Simulation summary

Ba2P7Br(0 0 1) slab (space group P21/m, no. 11), terminated by P over P and Ba by r2SCAN+rVV10 → theoretical forbidden gap width at the crystal surface 1.71 eV
SrAu5Ga (space group I-4m2, no. 119) by r2SCAN meta-GGA → theoretical band gap with SOC 0.00 eV
CdSe (space group P42/mnm, no. 136), under +3.6% shear between [110] and [001] by GGA-PBEsol → theoretical band gap 0.6 eV [experimental value: unstrained CdSe (P63mc): band gap 1.73 eV (bulk)]
Nb3Ni2Si (space group Fd-3m) by r2SCAN meta-GGA → degree of current spin polarization (negative when minority-spin dominated) 0.00 %, minimum plasma energy ħω_p over all directions 1.64 eV, intraband plasma frequency maximised over crystal directions 1.64 eV, resistivity–mean free path product 27.7 10⁻¹⁶ Ω m², product of bulk resistivity and mean free path along the most favourable axis 27.7 10⁻¹⁶ Ω m², ρ × λ (worst-case axis) 27.7 10⁻¹⁶ Ω m²
BaMn2Sn2 (space group I4/mmm, no. 139) by r2SCAN meta-GGA → elastic stiffness C11 101 GPa, elastic stiffness C12 14.5 GPa, elastic stiffness C13 30.4 GPa, elastic stiffness C33 84.7 GPa, elastic stiffness C44 29.3 GPa, elastic stiffness C66 26.4 GPa
FeThBr6 (space group C2/c, no. 15) by r2SCAN+U+rVV10 → net magnetic moment μ 0.0 Bohr magnetons per atom
Y2MgAu4In (space group P4/mmm, no. 123) by r2SCAN meta-GGA → density of states at the Fermi level 0.44 per eV per atom
C10H12Cl2CuN4O2 (space group P-1, no. 2) by r2SCAN+rVV10 → mean Bader effective charge QB of Cu 1.05 e, mean Bader effective charge QB of C 0.66 e, mean Bader effective charge QB of O -1.15 e, mean Bader effective charge QB of N -1.30 e, mean Bader effective charge QB of H 0.09 e, mean Bader effective charge QB of Cl -0.65 e
Ba3LaSn4O12 (space group Im-3m) by r2SCAN meta-GGA → width of the transparency window above the lowest plasmon 3.01 eV, hyperbolic bandwidth 0.00 eV, chroma C* 15, perceptual lightness L* 25, color coordinate a* -4, color coordinate b* -14
NaAuTe2 (space group P21/c, no. 14) by r2SCAN+rVV10 → electron occupation of the 5d subshell per gold atom 9.6, DOS-weighted average of E − E_VBM over occupied Au 5d states -4.43 eV, electron occupation of the 5s subshell per tellurium atom 1.9, DOS-weighted average of E − E_VBM over occupied Te 5s states -10.86 eV, electron occupation of the 5p subshell per tellurium atom 4.6, DOS-weighted average of E − E_VBM over occupied Te 5p states -2.11 eV
TiNb3 (space group Fm-3m, no. 225) by r2SCAN meta-GGA → net magnetic moment μ 0.3 Bohr magnetons per atom
Sr4Fe3IrO12 (space group P4/m, no. 83) by r2SCAN+U → bulk modulus K 161 GPa
MgMo2B2 (space group P4/mbm, no. 127) by r2SCAN meta-GGA → theoretical density 6.97 g/cm^3, crystal binding energy relative to isolated atoms 5.28 eV atom⁻¹, density of states at the Fermi level 0.592 per eV per atom
Pbam Ti9Se2(100) on I4/mmm Ba2ZnN2(110) by r2SCAN+rVV10 with HSE06 band edges (remark: this method failed a lab check: a barrier's change between two metals on one substrate) → electron Schottky barrier -0.10 eV, hole Schottky barrier 1.28 eV
BaLa2CuO5 (space group I4/mcm, no. 140) by HSE06 hybrid DFT → theoretical direct gap Eg^dir 2.62 eV
NaScP2S6 (space group Fdd2, no. 43) by r2SCAN meta-GGA → Vzz at the Na nucleus -0.32 ×10²¹ V/m², Na quadrupolar asymmetry parameter ηQ 0.38, Na quadrupolar coupling constant CQ (absolute value) 0.798 MHz, highest ν_NQR(Na) 0.409 MHz, Vzz at the Sc nucleus -0.35 ×10²¹ V/m², Sc quadrupolar asymmetry parameter ηQ 0.71